Formula  Space group  Theory  net magnetic moment μ [μB per atom]
Mg5SiSb2  R-3m  r2SCAN+rVV10  0.00